First-principles data

Crystal  Space group  System  Method  Remark  Result
K2AgPuCl6  P21/c  -  r²SCAN+U  -  Pu–Cl nearest-neighbor distance 2.72 Å; Ag–Cl nearest-neighbor distance 2.73 Å; K–Cl nearest-neighbor distance 3.14 Å
LaSc5Zn4(101) slab  P4/mmm  slab thickness = 13.1 Å  r²SCAN+SOC  -  vacuum work function 3.57 eV
MoTeS  P-3m1  -  r²SCAN+D4  -  magnetic moment 0.00 μ_B/atom
TmPdSn  Pnma  -  DFT-r2SCAN  -  bandwidth of hyperbolic dispersion 0.00 eV; C* value in CIELAB colour space 10; CIE 1976 lightness (L*) 73; a* 3; b* component in CIE L*a*b* color space 9; lowest principal plasma energy 3.63 eV
ordered CdSn0.5Ge0.5P2(001) slab  I-4  a half layer of P termination above CdSn, from the bulk band edges  DFT-HSE06  -  surface ionization potential (IP) 5.60 eV
ThCr2Si2-type SrRh2As2  -  -  DFT-r2SCAN  -  heat of formation -0.90 eV/atom
Fe5O2F8  P21/c  -  r²SCAN+U  -  E_VBM − E_VBM(opposite spin) 0.80 eV; energy separation between the spin-up and spin-down conduction band minima 1.88 eV
amorphous Pb36Zr34Al30 oxide  -  -  r²SCAN+rVV10  a learned potential made the glass; this method failed its lab check; its conductivities tend to be low  κAF at 600 K 0.748 W m⁻¹ K⁻¹
ReB2-type OsB2  -  -  DFT-r2SCAN  -  unscreened Drude plasma energy 3.93 eV; lowest unscreened intraband plasma energy over electric-field directions 3.17 eV; first (lowest) plasmon energy 7.62 eV; solar absorptivity of the opaque material 51 %; visible transmittance T_vis at a film thickness of 10 nm 22 %; hyperbolic bandwidth 0.00 eV
Eu5Rh2  C2/c  -  DFT-r2SCAN  -  magnetic moment 5.16 μ_B/atom
PbSnS2  C2/m  neutral Sn monovacancy (VSn) (site 3 of 3), 48-atom supercell, referenced to the pure elements  optB88-vdW  doubtful: it includes the strain energy of another functional's geometry  energy of formation 1.33 eV
hafnon (HfSiO4)  -  Ti dopant on a Hf site neighboring a P dopant on a Si site (TiHf–PSi)  DFT-r2SCAN  -  metastable (4-/3-) charge transition level above the VBM 6.07 eV